First-principles data

We ran DFT-r2SCAN on Sr2HfTiO6 (I4/m, No. 87) and found that its cell volume V (20 atoms) is 255.6 Å³ and its volume per atom is 12.78 Å³.